* Ca1 Cd1 F4 [P4/mmm]: PET-OMAD-S (machine-learned potential) cell volume (6 atoms) 79.03 Å³
* CaFeOS [Cmc21]: revTPSS cell volume (Z = 4) 270.6 Å³
* Al6 Co2 Rh1 Ru3 [Cmmm]: HSE06 cell volume (24 atoms) 301.3 Å³
* Mg3 O4 Pb1 [I4mm]: rev-vdW-DF2 cell volume 275.4 Å³, number of atoms in the cell 16